First-principles data

Crystal	Symmetry	Method	Result	measured
CeFe2F8	Cm	r²SCAN+U shifted to the HSE06 gap	refractive index n (λ → ∞) 1.71; clamped-ion dielectric permittivity ε(∞) 2.94; refractive index n (λ = 589 nm) 1.32; Δn(λ → ∞) 0.136; birefringence (λ = 589 nm) 0.410; direct absorption onset at α = 1 μm⁻¹ 1.66 eV	-
BaFe(SO4)2	P-1	r²SCAN+U shifted to the HSE06 gap	refractive index n (λ → ∞) 1.67; clamped-ion dielectric permittivity ε(∞) 2.79; refractive index n (λ = 589 nm) 1.69; Δn(λ → ∞) 0.005; birefringence (λ = 589 nm) 0.006; V-number 65	-
Li2CuW2O8	P-1	r²SCAN shifted to the HSE06 gap	refractive index n (λ → ∞) 2.07; clamped-ion dielectric permittivity ε(∞) 4.27; refractive index n (λ = 589 nm) 2.11; Δn(λ → ∞) 0.094; birefringence (λ = 589 nm) 0.107; V-number 32	-
monazite-type yttrium phosphate	-	r²SCAN shifted to the HSE06 gap	refractive index n (λ → ∞) 1.77; clamped-ion dielectric permittivity ε(∞) 3.13; refractive index n (λ = 589 nm) 1.79; Δn(λ → ∞) 0.045; birefringence (λ = 589 nm) 0.048; V-number 70	YPO4 (I41/amd): refractive index 1.72; YPO4 (xenotime, I41/amd): size of the birefringence 0.096
CsCeHgBr6	P312	r²SCAN+rVV10 shifted to the HSE06 gap	refractive index n (λ → ∞) 1.71; clamped-ion dielectric permittivity ε(∞) 2.93; refractive index n (λ = 589 nm) 1.74; Δn(λ → ∞) 0.013; birefringence (λ = 589 nm) 0.016; V-number 35	-
Na2Ca3Br8	C2/m	r²SCAN+rVV10 shifted to the HSE06 gap	refractive index n (λ → ∞) 1.73; clamped-ion dielectric permittivity ε(∞) 3.00; refractive index n (λ = 589 nm) 1.76; Δn(λ → ∞) 0.011; birefringence (λ = 589 nm) 0.012; V-number 34	-
C20H17O2P	Cc	r²SCAN+rVV10 shifted to the HSE06 gap	refractive index n (λ → ∞) 1.77; clamped-ion dielectric permittivity ε(∞) 3.12; refractive index n (λ = 589 nm) 1.81; Δn(λ → ∞) 0.145; birefringence (λ = 589 nm) 0.163; V-number 24	-
FrH2AsO4	Fdd2	r²SCAN shifted to the HSE06 gap	refractive index n (λ → ∞) 1.59; clamped-ion dielectric permittivity ε(∞) 2.54; refractive index n (λ = 589 nm) 1.61; Δn(λ → ∞) 0.046; birefringence (λ = 589 nm) 0.047; V-number 59	-
C16H13FN2O2	P-1	r²SCAN+rVV10 shifted to the HSE06 gap	refractive index n (λ → ∞) 1.75; clamped-ion dielectric permittivity ε(∞) 3.08; refractive index n (λ = 589 nm) 1.80; Δn(λ → ∞) 0.271; birefringence (λ = 589 nm) 0.317; V-number 20	-
magnesium iodate	P2_1	r²SCAN shifted to the HSE06 gap	refractive index n (λ → ∞) 1.92; clamped-ion dielectric permittivity ε(∞) 3.67; refractive index n (λ = 589 nm) 1.96; Δn(λ → ∞) 0.174; birefringence (λ = 589 nm) 0.190; V-number 29	-
Cs3PdH7	P4/mbm	r²SCAN shifted to the HSE06 gap	refractive index n (λ → ∞) 1.82; clamped-ion dielectric permittivity ε(∞) 3.30; refractive index n (λ = 589 nm) 1.87; Δn(λ → ∞) 0.019; birefringence (λ = 589 nm) 0.022; V-number 19	-
ZrTiBr4	Cm	r²SCAN+U+rVV10 shifted to the HSE06 gap	refractive index n (λ → ∞) 2.90; clamped-ion dielectric permittivity ε(∞) 8.40; refractive index n (λ = 589 nm) 2.63; Δn(λ → ∞) 1.418; birefringence (λ = 589 nm) 1.061; direct absorption onset at α = 1 μm⁻¹ 1.10 eV	-
K2TlGaO4	I-4	r²SCAN shifted to the HSE06 gap	refractive index n (λ → ∞) 1.88; clamped-ion dielectric permittivity ε(∞) 3.53; refractive index n (λ = 589 nm) 1.97; Δn(λ → ∞) 0.072; birefringence (λ = 589 nm) 0.054; V-number 10	-
CsHSO4	P21/c	r²SCAN shifted to the HSE06 gap	refractive index n (λ → ∞) 1.54; clamped-ion dielectric permittivity ε(∞) 2.37; refractive index n (λ = 589 nm) 1.55; Δn(λ → ∞) 0.035; birefringence (λ = 589 nm) 0.036; V-number 81	-
KTe2O6	C2/m	r²SCAN shifted to the HSE06 gap	refractive index n (λ → ∞) 1.95; clamped-ion dielectric permittivity ε(∞) 3.78; refractive index n (λ = 589 nm) 2.03; Δn(λ → ∞) 0.114; birefringence (λ = 589 nm) 0.134; direct absorption onset at α = 1 μm⁻¹ 2.73 eV	-
PdS2Cl6	P-1	r²SCAN+rVV10 shifted to the HSE06 gap	refractive index n (λ → ∞) 2.12; clamped-ion dielectric permittivity ε(∞) 4.50; refractive index n (λ = 589 nm) 2.24; Δn(λ → ∞) 0.329; birefringence (λ = 589 nm) 0.380; V-number 11	-
AgReO2F4	P-42_1m	r²SCAN+rVV10 shifted to the HSE06 gap	refractive index n (λ → ∞) 1.81; clamped-ion dielectric permittivity ε(∞) 3.29; refractive index n (λ = 589 nm) 1.86; Δn(λ → ∞) 0.017; birefringence (λ = 589 nm) 0.018; V-number 25	-